Formula, Symmetry, Case, Method, Surface formation energy [J/m²]
AgBiS2, R-3m, "(0001) surface, ending in half a plane of Ag over S", DFT-r2SCAN, 0.46
BaCaSi, F-43m, (111) surface, r2SCAN+rVV10, 0.50
Sb3 Sc3 Zr2 (10-10) surface, P6_3/mcm, -, r2SCAN+rVV10, 1.44
Ni1 Pr1 Si2 (110) surface, Cmcm, no spin, DFT-r2SCAN, 1.43
Bi1 O3 Y1 (100) surface, Pnma, "top layer 2 O, then O", DFT-r2SCAN, 0.94
Co3 Ni1 (30-31) surface, P6_3/mmc, -, DFT-r2SCAN, 2.60
Ho2O3, Ia-3, "(111) surface, ending in 3 O over 3 O and 3 O", DFT-r2SCAN, 1.13
Cd1 Cs2 Ge1 Se4 (11-2) surface, C2/c, -, r2SCAN+rVV10, 0.29
Ba4 O6 Zr1 (11-20) surface, R-3c, "top layer 2 Ba, then 2 O", DFT-r2SCAN, 0.66
Ca2Co12P7, P-6, (10-10) surface, DFT-r2SCAN, 1.71
La4PSe3, Cmmm, "(201) surface, ending in La over La2PSe3", r2SCAN+rVV10, 0.78
Nb2 Ru1 Si2 (100) surface, P4/mbm, 12.1 Å film, r2SCAN+rVV10, 3.01